Within r²SCAN, LaGaSn (space group P3m1, #156) is found to have a CIELAB lightness L* of 75, an a* value of 0.00, a b* value of -2 and a chroma C* of 2.